First-principles data

| Formula | Symmetry | Functional | E_f [eV per atom] |
|---|---|---|---|
| Co30P19Tm6 | P-6 | r2SCAN | -0.79 |
| CaNi8F24 | R32 | r2SCAN | -2.18 |